| Crystal | Symmetry | Case | Method | Remark | net magnetization [μB/atom] |
|---|---|---|---|---|---|
| AgPdTeO₆ | P3̄1c, No. 163 | - | DFT (r2SCAN) | - | 0.11 |
| Ti₂MnFe (110) surface | Fm3̄m, No. 225 | t_film = 6.2 Å | DFT (r2SCAN) | doubtful | 0.59 |
| B2 IrAl | Pm-3m | - | DFT (r2SCAN) | - | 0.00 |
| Be₂PoTe | I4̄2d, No. 122 | - | HSE06+D3 | - | 0.00 |
| CaLaCrMoO₆ | Pc, No. 7 | - | r²SCAN+U | - | 0.10 |
| OsOBr₂ | Immm, No. 71 | - | r²SCAN+rVV10 | - | 0.00 |
| Ba₃Ge₂Bi₃(OH)₃ | C2/m, No. 12 | - | r²SCAN+rVV10 | - | 0.00 |
| TiAlH₆ | R3̄, No. 148 | lattice fixed to that of CrAlH₆ | BEEF-vdW | - | 0.12 |